Simulation summary

HSE06 hybrid DFT predicts that HfSiO4 [I41/amd] (carriers: holes) has a hole mass mh along the lowest-mass direction with the HSE06 hybrid functional of 1.79 m_e, a largest principal hole effective mass (HSE06) of 5.98 m_e, an assured m*_DOS,h (HSE06) of 3.36 m_e, a hole Fermi surface complexity factor (HSE06) of 1.7, an assured p-type complexity factor at the HSE06 level of 1.7 and a minimum vertical separation between the two highest valence bands near the VBM (HSE06) of 0.15 eV.